ScCu9Ga2 [R-3m] by r2SCAN → NN Cu–Cu separation 2.37 Å, nearest-neighbour Cu–Ga distance 2.75 Å, nearest-neighbour Sc–Cu distance 2.81 Å
Ta6Mo5Ir [Immm] by r2SCAN → nearest-neighbour Ta–Mo distance 2.76 Å, nearest-neighbour Ta–Ir distance 2.79 Å
Nb2CS2 [R-3m] by r2SCAN+rVV10 → nearest-neighbour Nb–C distance 2.24 Å, nearest-neighbour Nb–S distance 2.49 Å
Cs4Mn3SnBr12 [Im-3m] by r2SCAN+U+rVV10 → nearest-neighbour Mn–Br distance 2.61 Å, nearest-neighbour Sn–Br distance 2.87 Å, nearest-neighbour Cs–Br distance 3.87 Å
Sc3ZrAl4 [Pmma] by r2SCAN → nearest-neighbour Sc–Al distance 2.92 Å, nearest-neighbour Zr–Al distance 2.99 Å
NiGaCr4S8 [F-43m] by r2SCAN → nearest-neighbour Ni–S distance 2.23 Å, nearest-neighbour Ga–S distance 2.30 Å, nearest-neighbour Cr–S distance 2.37 Å
Cs4USe4 [I-42m] by r2SCAN+rVV10 → nearest-neighbour U–Se distance 2.69 Å, nearest-neighbour Cs–Se distance 3.60 Å
ScMnNi [Imma] by r2SCAN → nearest-neighbour Mn–Ni distance 2.49 Å, nearest-neighbour Sc–Ni distance 2.83 Å
SrCrSeO6 [C2] by r2SCAN → nearest-neighbour Se–O distance 1.78 Å, nearest-neighbour Cr–O distance 1.83 Å, nearest-neighbour Sr–O distance 2.50 Å
Nd2Ni12P7 [P-6] by r2SCAN → nearest-neighbour Ni–P distance 2.13 Å, nearest-neighbour Nd–P distance 2.91 Å
Ra2MgTeO6 [Fm-3m] by r2SCAN → nearest-neighbour Te–O distance 1.95 Å, nearest-neighbour Mg–O distance 2.19 Å, nearest-neighbour Ra–O distance 2.93 Å
Fe5Ni3 [Fmmm] by r2SCAN → NN Fe–Fe separation 2.49 Å, nearest-neighbour Fe–Ni distance 2.49 Å, NN Ni–Ni separation 2.49 Å
PbMgF6 [R-3] by r2SCAN → nearest-neighbour Mg–F distance 1.98 Å, nearest-neighbour Pb–F distance 2.07 Å
LaRu2Sn2 [I4/mmm] by r2SCAN → nearest-neighbour Ru–Sn distance 2.59 Å, nearest-neighbour La–Ru distance 3.52 Å
Li5VCl8 [Cmmm] by r2SCAN+U → nearest-neighbour V–Cl distance 2.38 Å, nearest-neighbour Li–Cl distance 2.48 Å
Y3ScSe6 [R-3] by r2SCAN+rVV10 → nearest-neighbour Sc–Se distance 2.66 Å, nearest-neighbour Y–Se distance 2.80 Å
Sr2TiPd3As4 [P-4m2] by r2SCAN → nearest-neighbour Pd–As distance 2.54 Å, nearest-neighbour Ti–As distance 2.59 Å, nearest-neighbour Sr–As distance 3.31 Å
Ca2Cu2Ag [P4/mbm] by r2SCAN → NN Cu–Cu separation 2.40 Å, nearest-neighbour Ca–Cu distance 2.91 Å, nearest-neighbour Cu–Ag distance 2.91 Å
Y3Te2S2 [C2/m] by r2SCAN+rVV10 → nearest-neighbour Y–S distance 2.78 Å, nearest-neighbour Y–Te distance 2.99 Å
Tl2Mn2ZrSe4 [C2/m] by r2SCAN → nearest-neighbour Mn–Se distance 2.46 Å, nearest-neighbour Zr–Se distance 2.79 Å, nearest-neighbour Tl–Se distance 3.38 Å
TlAuThTe3 [Cmcm] by r2SCAN+rVV10 → nearest-neighbour Au–Te distance 2.77 Å, nearest-neighbour Th–Te distance 3.12 Å, nearest-neighbour Tl–Te distance 3.47 Å
Ag5BiF8 [I-4] by r2SCAN → nearest-neighbour Bi–F distance 2.33 Å, nearest-neighbour Ag–F distance 2.38 Å
RbYPuCl6 [P-31c] by r2SCAN+rVV10 → nearest-neighbour Y–Cl distance 2.65 Å, nearest-neighbour Pu–Cl distance 2.84 Å, nearest-neighbour Rb–Cl distance 3.23 Å
vacancy-ordered double perovskite potassium hexabromostannate [Fm-3m] by r2SCAN+rVV10 → nearest-neighbour Sn–Br distance 2.61 Å, nearest-neighbour K–Br distance 3.71 Å